According to GGA-PBEsol, PtGe6S2Se5 (C2/m) (remark: doubtful) has a longest distance from Ge to its first shell of neighbours of 3.027 Å.